IrCaSi3 [I4mm, no. 107]
functional: PW91
remark: doubtful: it includes the strain energy of another functional's geometry
formation energy: -0.64 eV/atom